Computed values

compound & symmetry & functional & strongest infrared line [cm-1] & strongest infrared line's intensity [km/mol] & total infrared intensity [km/mol] & highest polar longitudinal frequency [cm-1] \\
\hline
Na3Fe5O9 & C2/c, No. 15 & r2SCAN+U and HSE06 & 621 & 1707 & 11040 & 766 \\
Mg4B6O12Se & I-43m, No. 217 & DFT (r2SCAN) & 870 & 13427 & 21048 & 1145 \\
Mg15ZnO16 & P4/mmm & DFT (r2SCAN) & 392 & 10392 & 19123 & 711 \\
PdV2O6 & C2/c, No. 15 & DFT (r2SCAN) & 637 & 4843 & 11600 & 986 \\
yttrium pentaphosphate & C2/c, No. 15 & DFT (r2SCAN) & 987 & 1282 & 15527 & 1401 \\
Nd2O2S & P-3m1 & DFT (r2SCAN) & 350 & 1905 & 3875 & 533 \\
ZnVSF5 & P-1, No. 2 & r2SCAN+U and PBEsol+U & 631 & 665 & 2978 & 694 \\
SrCaMn(PO4)2 & P-1, No. 2 & r2SCAN+U and HSE06 & 947 & 998 & 8128 & 1158 \\
alpha-LiFeO2-type lithium indium oxide & - & DFT (r2SCAN) & 223 & 941 & 2634 & 672 \\
YNi(SO4)(OH)3 & Pnma, No. 62 & r2SCAN+U and HSE06 & 1099 & 980 & 8830 & 3641 \\
MgFeCrO4 & P4_122, No. 91 & r2SCAN+U and HSE06 & 430 & 1082 & 5022 & 706 \\
RuOF & P42/m & r2SCAN and HSE06 & 425 & 667 & 1410 & 758 \\